MnFe2Co (space group I4/mmm) by DFT-r2SCAN -> net magnetic moment 2.77 μB/formula unit
La2MgHfO6 (space group P21/c, #14) by DFT-r2SCAN -> net magnetic moment 0.00 μB/formula unit
Mg2Al2Se4S (space group P3m1, #156) by rev-vdW-DF2 -> net magnetic moment 0.00 μB/formula unit
MgIn2O2Cl4 (space group C2/m, #12) by vdW-DF-cx -> net magnetic moment 0.00 μB/formula unit
HgCd4S5 (space group Cmc21, #36) by DFT-r2SCAN -> net magnetic moment 0.00 μB/formula unit
Ge5C2F2 (space group P-1, #2) by r2SCAN+rVV10 -> net magnetic moment 0.00 μB/formula unit
Nb4Fe4Si7 (space group I4/mmm) by DFT-r2SCAN -> net magnetic moment 0.00 μB/formula unit
Hf3Mn3Ru4Ir2 (space group P4/mmm, #123) by DFT-r2SCAN (remark: another spin order may be lower) -> net magnetic moment 11.74 μB/formula unit
Ce2GeN4 (space group Fd-3m, #227) by DFT-r2SCAN -> net magnetic moment 0.00 μB/formula unit
ZrSi2 (space group Cmcm) by DFT-r2SCAN -> net magnetic moment 0.00 μB/formula unit
BaSn2 (space group P63/mmc, #194) by DFT-r2SCAN -> net magnetic moment 0.00 μB/formula unit
Pd2PbBi (space group Cm, #8) by r2SCAN+rVV10 -> net magnetic moment 0.00 μB/formula unit